First-principles data

When Heusler ScPd2Sn (Fm-3m) is calculated with r²SCAN, the dω/dP of the highest-frequency phonon is 3.2 cm-1/GPa, the Grüneisen parameter of the highest-frequency mode is 2.15, the minimum of −∂ln ω_i/∂ln V over modes with ω_i ≥ 50 cm-1 is 2.15 and the bulk modulus is 137 GPa.

When PbSe3 (P2_1/m) is calculated with r2SCAN+rVV10, the dω/dP of the highest-frequency phonon is -3.9 cm-1/GPa, the Grüneisen parameter of the highest-frequency mode is -0.20, the minimum of −∂ln ω_i/∂ln V over modes with ω_i ≥ 50 cm-1 is -0.3 and the bulk modulus is 18 GPa.

We ran r²SCAN on beta-V2N (P-31m) and found that its dω/dP of the highest-frequency phonon is 3.8 cm-1/GPa, its Grüneisen parameter of the highest-frequency mode is 1.61, its minimum of −∂ln ω_i/∂ln V over modes with ω_i ≥ 50 cm-1 is 0.75 and its bulk modulus is 287 GPa.

When HoRe2 (P6_3/mmc) is calculated with r²SCAN, the dω/dP of the highest-frequency phonon is 2.7 cm-1/GPa, the Grüneisen parameter of the highest-frequency mode is 2.66, the minimum of −∂ln ω_i/∂ln V over modes with ω_i ≥ 50 cm-1 is 0.0 and the bulk modulus is 219 GPa.

We ran r²SCAN on CoTi2Se4 (C2/m) and found that its dω/dP of the highest-frequency phonon is 4.4 cm-1/GPa, its Grüneisen parameter of the highest-frequency mode is 1.01, its minimum of −∂ln ω_i/∂ln V over modes with ω_i ≥ 50 cm-1 is 0.88 and its bulk modulus is 71 GPa.

When Cu2ZnSiTeS3 (Cm) is calculated with r²SCAN, the dω/dP of the highest-frequency phonon is 7.8 cm-1/GPa, the Grüneisen parameter of the highest-frequency mode is 1.24, the minimum of −∂ln ω_i/∂ln V over modes with ω_i ≥ 50 cm-1 is -0.5 and the bulk modulus is 76 GPa.

When Ca2Cu2Ga (Immm) is calculated with r²SCAN, the dω/dP of the highest-frequency phonon is 5.0 cm-1/GPa, the Grüneisen parameter of the highest-frequency mode is 1.30, the minimum of −∂ln ω_i/∂ln V over modes with ω_i ≥ 50 cm-1 is 0.9 and the bulk modulus is 54 GPa.

When CaPtGa2 (Cmcm) is calculated with r²SCAN, the dω/dP of the highest-frequency phonon is 6.0 cm-1/GPa, the Grüneisen parameter of the highest-frequency mode is 1.60 and the bulk modulus is 61 GPa.

We ran r2SCAN+rVV10 on Zn2TeSe (P-4m2) and found that its dω/dP of the highest-frequency phonon is 7.4 cm-1/GPa, its Grüneisen parameter of the highest-frequency mode is 2.24, its minimum of −∂ln ω_i/∂ln V over modes with ω_i ≥ 50 cm-1 is -1.4 and its bulk modulus is 59 GPa.

When BaFe2P2 (I4/mmm) is calculated with r²SCAN (remark: In frozen waves, with the same functional and other k-points, the mode nearest to the one at 169 cm⁻¹ lies at 196, so that frequency is doubtful), the dω/dP of the highest-frequency phonon is 7.1 cm-1/GPa, the Grüneisen parameter of the highest-frequency mode is 1.28, the minimum of −∂ln ω_i/∂ln V over modes with ω_i ≥ 50 cm-1 is 0.51 and the bulk modulus is 63 GPa.

We ran r²SCAN on Sn3Ge (P-4m2) and found that its dω/dP of the highest-frequency phonon is 5.2 cm-1/GPa, its Grüneisen parameter of the highest-frequency mode is 1.17, its minimum of −∂ln ω_i/∂ln V over modes with ω_i ≥ 50 cm-1 is 1.17 and its bulk modulus is 48 GPa.

When cinnabar-type mercuric oxide is calculated with r2SCAN+rVV10, the dω/dP of the highest-frequency phonon is -3.6 cm-1/GPa, the Grüneisen parameter of the highest-frequency mode is -0.29, the minimum of −∂ln ω_i/∂ln V over modes with ω_i ≥ 50 cm-1 is -0.69 and the bulk modulus is 46 GPa. Experimentally, HgO (Pnma) has a bulk modulus of 44 GPa.

We ran r²SCAN on CuFe2InSe4 (I-42m) and found that its dω/dP of the highest-frequency phonon is 7.5 cm-1/GPa, its Grüneisen parameter of the highest-frequency mode is 2.03, its minimum of −∂ln ω_i/∂ln V over modes with ω_i ≥ 50 cm-1 is -2.2 and its bulk modulus is 61 GPa.

When Cu2HgSiSeS3 (Cm) is calculated with r²SCAN, the dω/dP of the highest-frequency phonon is 8.3 cm-1/GPa, the Grüneisen parameter of the highest-frequency mode is 1.28, the minimum of −∂ln ω_i/∂ln V over modes with ω_i ≥ 50 cm-1 is 0.9 and the bulk modulus is 76 GPa.

When Pt3Ga7 (Im-3m) is calculated with r²SCAN, the dω/dP of the highest-frequency phonon is 3.9 cm-1/GPa, the Grüneisen parameter of the highest-frequency mode is 2.11, the minimum of −∂ln ω_i/∂ln V over modes with ω_i ≥ 50 cm-1 is -0.6 and the bulk modulus is 128 GPa.

When LaPtSi2 (Cmcm) is calculated with r²SCAN, the dω/dP of the highest-frequency phonon is 5.9 cm-1/GPa, the Grüneisen parameter of the highest-frequency mode is 1.98, the minimum of −∂ln ω_i/∂ln V over modes with ω_i ≥ 50 cm-1 is 0.5 and the bulk modulus is 124 GPa.

When Ti7TaN8 (Fm-3m) is calculated with r²SCAN (remark: In frozen waves, with the same functional and other k-points, the mode nearest to the one at 216 cm⁻¹ lies at 228, so that frequency is doubtful), the dω/dP of the highest-frequency phonon is 3.5 cm-1/GPa, the Grüneisen parameter of the highest-frequency mode is 1.68, the minimum of −∂ln ω_i/∂ln V over modes with ω_i ≥ 50 cm-1 is 1.11 and the bulk modulus is 301 GPa.

When ZrGeTe4 (Cmc2_1) is calculated with r2SCAN+rVV10, the dω/dP of the highest-frequency phonon is 5.3 cm-1/GPa, the Grüneisen parameter of the highest-frequency mode is 0.57, the minimum of −∂ln ω_i/∂ln V over modes with ω_i ≥ 50 cm-1 is -0.07 and the bulk modulus is 26 GPa.

We ran r²SCAN on Zn2SnSiP4 (I-4) and found that its dω/dP of the highest-frequency phonon is 7.3 cm-1/GPa, its Grüneisen parameter of the highest-frequency mode is 1.32, its minimum of −∂ln ω_i/∂ln V over modes with ω_i ≥ 50 cm-1 is -0.6 and its bulk modulus is 82 GPa.

We ran r²SCAN on half-Heusler HfPdSn and found that its dω/dP of the highest-frequency phonon is 2.7 cm-1/GPa, its Grüneisen parameter of the highest-frequency mode is 1.92, its minimum of −∂ln ω_i/∂ln V over modes with ω_i ≥ 50 cm-1 is 1.92 and its bulk modulus is 135 GPa.

When Pd5ZnP (P4/mmm) is calculated with r²SCAN, the dω/dP of the highest-frequency phonon is 3.9 cm-1/GPa, the Grüneisen parameter of the highest-frequency mode is 2.12, the minimum of −∂ln ω_i/∂ln V over modes with ω_i ≥ 50 cm-1 is 2.1 and the bulk modulus is 175 GPa.

We ran r²SCAN on BaCa6O(PO4)4 (R-3m) and found that its dω/dP of the highest-frequency phonon is 6.1 cm-1/GPa, its Grüneisen parameter of the highest-frequency mode is 0.56, its minimum of −∂ln ω_i/∂ln V over modes with ω_i ≥ 50 cm-1 is -2.6 and its bulk modulus is 99 GPa.

We ran r²SCAN on antiperovskite Mn3SnN (Pm-3m) and found that its dω/dP of the highest-frequency phonon is 9.5 cm-1/GPa, its Grüneisen parameter of the highest-frequency mode is 1.76, its minimum of −∂ln ω_i/∂ln V over modes with ω_i ≥ 50 cm-1 is 1.37 and its bulk modulus is 89 GPa.

We ran r²SCAN on B33 HfNi (Cmcm) and found that its dω/dP of the highest-frequency phonon is 2.7 cm-1/GPa, its Grüneisen parameter of the highest-frequency mode is 1.93, its minimum of −∂ln ω_i/∂ln V over modes with ω_i ≥ 50 cm-1 is 1.5 and its bulk modulus is 161 GPa.